orthorhombic Ra₂NpN₃ (Cmme); r2SCAN; b-axis hole effective mass 1.2 m₀; effective mass of holes in the a direction 1.4 m₀; mh* (∥ c) 35 m₀
MnGa2PuO8 (Cmmm); r2SCAN; mh* (∥ c) 1.1 m₀; b-axis hole effective mass 1.9 m₀; effective mass of holes in the a direction 7.8 m₀
monoclinic MnS₃O₉ (Cc); r²SCAN+U; effective mass of holes in the a direction 20 m₀
Bi2MgTiO6 (P1); r2SCAN; hole effective mass mh* at 9° to the [110] axis 1.0 m₀; hole effective mass mh* at 10° to the [11̄0] axis 1.8 m₀; hole eff. mass (9° from ab-plane normal) 3.2 m₀
monoclinic RbAuBr₃ (C2/m); r²SCAN+rVV10; b-axis hole effective mass 0.18 m₀; hole band mass in a direction inclined at 7° to [001] 0.32 m₀; mh at 7° to the (100) plane normal 1.4 m₀
monoclinic Pb₂TcBr₈ (C2/m); r²SCAN+rVV10; hole eff. mass (2° from ab-plane normal) 0.93 m₀; hole effective mass at 2° from the a axis 11 m₀; b-axis hole effective mass 13 m₀
monoclinic CsNaAgH₃ (P2₁/m); r2SCAN; b-axis hole effective mass 2.2 m₀; hole effective mass at 18° from the a axis 2.6 m₀; hole eff. mass (18° from ab-plane normal) 4.9 m₀
monoclinic SrHf(AsO₄)₂ (C2/m); r2SCAN; b-axis hole effective mass 2.0 m₀; hole band mass in a direction inclined at 21° to [001] 9.6 m₀
orthorhombic ordered RaTe₀.₇₅Se₀.₂₅ (Cmmm); r²SCAN+rVV10; mh* (∥ c) 0.83 m₀; effective mass of holes in the a direction 0.92 m₀; b-axis hole effective mass 1.0 m₀
rhombohedral Sr₃CdPtO₆ (R3̄c); r2SCAN; ab-plane hole mass 3.4 m₀; mh* (∥ c) 1.2 m₀
monoclinic C₄H₃ClO₄ (P2₁/c); r²SCAN+rVV10; b-axis hole effective mass 4.6 m₀; hole effective mass at 18° from the a axis 13 m₀; hole eff. mass (18° from ab-plane normal) 41 m₀
tetragonal BaAg₂Se₂ (I4₁/amd); r²SCAN+rVV10; ab-plane hole mass 0.55 m₀; mh* (∥ c) 1.6 m₀